Computed values

According to r2SCAN+rVV10, Sn<sub>2</sub>SeCl<sub>2</sub> [R-3m] has a hole eff. mass (ab plane) of 0.61 m_e and a hole mass parallel to the c-axis of 0.85 m_e. According to r2SCAN+U, AgMnIrCl<sub>6</sub> [P-31c] has a hole eff. mass (ab plane) of 5.7 m_e and a hole mass parallel to the c-axis of 2.8 m_e. According to r²SCAN, Ti(AsO4)F [C2/c] has a m<sub>h</sub>* along b of 2.5 m_e, a hole eff. mass (16° from c) of 2.9 m_e and a hole eff. mass (16° from bc-plane normal) of 7.0 m_e. At the r²SCAN level, Zn<sub>4</sub>B<sub>2</sub>S<sub>6</sub>O<sub>25</sub> [P-3] shows a hole eff. mass (ab plane) of 9.2 m_e and a hole mass parallel to the c-axis of 36 m_e. According to r2SCAN+rVV10, Sr<sub>4</sub>Sb<sub>2</sub>O [P2<sub>1</sub>/m] has a hole eff. mass (19° from c) of 0.21 m_e, a hole eff. mass (19° from bc-plane normal) of 1.6 m_e and a m<sub>h</sub>* along b of 2.0 m_e. According to r2SCAN+rVV10, C<sub>11</sub>H<sub>8</sub>FNO [P-1] has a hole effective mass along the a axis of 1.4 m_e and an effective mass of holes at 12° to the b-axis of 41 m_e. According to r2SCAN+U, Ca<sub>2</sub>FeAl<sub>2</sub>Si<sub>3</sub>O<sub>13</sub> [P2<sub>1</sub>/m] has a hole effective mass at 10° from the a axis of 23 m_e and a hole effective mass at 10° from the normal to the ab plane of 34 m_e. According to r2SCAN+U, AgFe<sub>3</sub>(SO<sub>4</sub>)<sub>2</sub>(OH)<sub>6</sub> [R-3m] has a hole eff. mass (ab plane) of 28 m_e and a hole mass parallel to the c-axis of 9.7 m_e. At the r²SCAN level, MgSn(SO<sub>4</sub>)<sub>3</sub> [R3c] shows a hole eff. mass (ab plane) of 2.3 m_e and a hole mass parallel to the c-axis of 8.7 m_e. According to r²SCAN, NaMgAlCl<sub>6</sub> [P-31c] has a hole eff. mass (ab plane) of 10 m_e and a hole mass parallel to the c-axis of 2.2 m_e. According to r²SCAN, Sr<sub>3</sub>Co(CN)<sub>3</sub> [P6<sub>3</sub>/m] has a hole eff. mass (ab plane) of 4.4 m_e and a hole mass parallel to the c-axis of 3.2 m_e. At the r2SCAN+U level, ZnSnVF<sub>6</sub> [P-31c] shows a hole eff. mass (ab plane) of 24 m_e and a hole mass parallel to the c-axis of 23 m_e.